{"formula": "Al2O3-B2O3-SiO2-CaO glass (molar ratio 52.5:16.9:18.6:11.9)", "xc": "r²SCAN+rVV10", "remark": "a learned potential made the glass; this method failed its lab check; its conductivities tend to be low", "κAF(600 K) [W/(m·K)]": 1.34}
{"formula": "Se68As27Ge5 glass", "xc": "r²SCAN+rVV10", "remark": "a learned potential made the glass; this method failed its lab check; its conductivities tend to be low", "κAF(100 K) [W/(m·K)]": 0.125, "κAF(150 K) [W/(m·K)]": 0.133, "κAF(200 K) [W/(m·K)]": 0.136, "κAF(250 K) [W/(m·K)]": 0.138, "κAF(400 K) [W/(m·K)]": 0.140, "κAF(500 K) [W/(m·K)]": 0.140}
{"formula": "Te47Se34Ge19 glass", "xc": "r²SCAN+rVV10", "remark": "a learned potential made the glass; this method failed its lab check; its conductivities tend to be low", "κAF(600 K) [W/(m·K)]": 0.131}
{"formula": "Te45Ge33Se22 glass", "xc": "r²SCAN+rVV10", "remark": "a learned potential made the glass; this method failed its lab check; its conductivities tend to be low", "κAF(100 K) [W/(m·K)]": 0.127, "κAF(150 K) [W/(m·K)]": 0.132, "κAF(200 K) [W/(m·K)]": 0.134, "κAF(250 K) [W/(m·K)]": 0.135, "κAF(400 K) [W/(m·K)]": 0.137, "κAF(500 K) [W/(m·K)]": 0.137}
{"formula": "amorphous C66Si34 at 2.610 g/cm³", "xc": "r²SCAN+rVV10", "remark": "a learned potential made the glass; this method failed its lab check; its conductivities tend to be low", "κAF(600 K) [W/(m·K)]": 1.36}
{"formula": "amorphous Si46C25N19H10 at 2.580 g/cm³", "xc": "r²SCAN+rVV10", "remark": "a learned potential made the glass; this method failed its lab check; its conductivities tend to be low", "κAF(100 K) [W/(m·K)]": 0.438, "κAF(150 K) [W/(m·K)]": 0.681, "κAF(200 K) [W/(m·K)]": 0.858, "κAF(250 K) [W/(m·K)]": 0.983, "κAF(400 K) [W/(m·K)]": 1.19, "κAF(500 K) [W/(m·K)]": 1.26}
{"formula": "amorphous Hf57Sr43 oxide", "xc": "r²SCAN+rVV10", "remark": "a learned potential made the glass; this method failed its lab check; its conductivities tend to be low", "κAF(100 K) [W/(m·K)]": 0.379, "κAF(150 K) [W/(m·K)]": 0.494, "κAF(200 K) [W/(m·K)]": 0.574, "κAF(250 K) [W/(m·K)]": 0.630, "κAF(400 K) [W/(m·K)]": 0.715, "κAF(500 K) [W/(m·K)]": 0.740}
{"formula": "Hf0.82Lu0.18O0.76N0.76 glass", "xc": "r²SCAN+rVV10", "remark": "a learned potential made the glass; this method failed its lab check; its conductivities tend to be low", "κAF(600 K) [W/(m·K)]": 0.924}
{"formula": "Si0.89B0.06Al0.05O0.87N0.71 glass", "xc": "r²SCAN+rVV10", "remark": "a learned potential made the glass; this method failed its lab check; its conductivities tend to be low", "κAF(100 K) [W/(m·K)]": 0.444, "κAF(150 K) [W/(m·K)]": 0.683, "κAF(200 K) [W/(m·K)]": 0.861, "κAF(250 K) [W/(m·K)]": 0.994, "κAF(400 K) [W/(m·K)]": 1.23, "κAF(500 K) [W/(m·K)]": 1.32}
{"formula": "In2O3-Ga2O3-SnO2 glass (16 mol% Ga2O3 and 11.3 mol% SnO2, balance In2O3)", "xc": "r²SCAN+rVV10", "remark": "a learned potential made the glass; this method failed its lab check; its conductivities tend to be low", "κAF(100 K) [W/(m·K)]": 0.455, "κAF(150 K) [W/(m·K)]": 0.599, "κAF(200 K) [W/(m·K)]": 0.699, "κAF(250 K) [W/(m·K)]": 0.767, "κAF(400 K) [W/(m·K)]": 0.869, "κAF(500 K) [W/(m·K)]": 0.898}
{"formula": "amorphous Ge46Se54", "xc": "r²SCAN+rVV10", "remark": "a learned potential made the glass; this method failed its lab check; its conductivities tend to be low", "κAF(600 K) [W/(m·K)]": 0.197}
{"formula": "SnO2-ZrO2-In2O3-ZnO glass (molar ratio 78.5:11.5:4.7:5.2)", "xc": "r²SCAN+rVV10", "remark": "a learned potential made the glass; this method failed its lab check; its conductivities tend to be low", "κAF(100 K) [W/(m·K)]": 0.439, "κAF(150 K) [W/(m·K)]": 0.593, "κAF(200 K) [W/(m·K)]": 0.702, "κAF(250 K) [W/(m·K)]": 0.779, "κAF(400 K) [W/(m·K)]": 0.900, "κAF(500 K) [W/(m·K)]": 0.936}
{"formula": "Hf0.91Sc0.09O1.76N0.13 glass", "xc": "r²SCAN+rVV10", "remark": "a learned potential made the glass; this method failed its lab check; its conductivities tend to be low", "κAF(100 K) [W/(m·K)]": 0.400, "κAF(150 K) [W/(m·K)]": 0.557, "κAF(200 K) [W/(m·K)]": 0.678, "κAF(250 K) [W/(m·K)]": 0.767, "κAF(400 K) [W/(m·K)]": 0.912, "κAF(500 K) [W/(m·K)]": 0.956}
{"formula": "amorphous Si69Al31 oxide", "xc": "r²SCAN+rVV10", "remark": "a learned potential made the glass; the cells have voids; this method failed its lab check; its conductivities tend to be low", "κAF(600 K) [W/(m·K)]": 1.12}
{"formula": "Se60Sb23Ga17 glass", "xc": "r²SCAN+rVV10", "remark": "a learned potential made the glass; this method failed its lab check; its conductivities tend to be low", "κAF(100 K) [W/(m·K)]": 0.158, "κAF(150 K) [W/(m·K)]": 0.171, "κAF(200 K) [W/(m·K)]": 0.176, "κAF(250 K) [W/(m·K)]": 0.178, "κAF(400 K) [W/(m·K)]": 0.181, "κAF(500 K) [W/(m·K)]": 0.182}
{"formula": "amorphous Hf83Lu17 oxide", "xc": "r²SCAN+rVV10", "remark": "a learned potential made the glass; this method failed its lab check; its conductivities tend to be low", "κAF(100 K) [W/(m·K)]": 0.401, "κAF(150 K) [W/(m·K)]": 0.549, "κAF(200 K) [W/(m·K)]": 0.663, "κAF(250 K) [W/(m·K)]": 0.747, "κAF(400 K) [W/(m·K)]": 0.882, "κAF(500 K) [W/(m·K)]": 0.924}